Computed values

We ran r2SCAN+rVV10 on CsLiAl4Sb2Te4 in I-4m2 and found that its total magnetic moment per atom is 0.00 Bohr magnetons per atom.

When AlTiO3 in R-3 (+1% biaxial strain in the (0001) plane) is calculated with DFT (r2SCAN), the total magnetic moment per atom is 0.20 Bohr magnetons per atom.

When Sc6GeS4 in Cmcm is calculated with DFT (r2SCAN), the total magnetic moment per atom is 0.00 Bohr magnetons per atom.

When VTiBa<sub>2</sub>S<sub>6</sub> in P-3m1, no. 164 is calculated with DFT (r2SCAN), the total magnetic moment per atom is 0.00 Bohr magnetons per atom.